ScTaO3F2 [Pba2] by G₀W₀@r2SCAN, before the exciton -> calculated band gap by G0W0, before the exciton 4.80 eV
vaterite lutetium borate [C2/c, No. 15] by G₀W₀@r2SCAN, before the exciton -> calculated band gap by G0W0, before the exciton 8.24 eV
Mg2Na3PBr4 [R-3m, No. 166] by G₀W₀@r2SCAN, before the exciton -> calculated band gap by G0W0, before the exciton 4.13 eV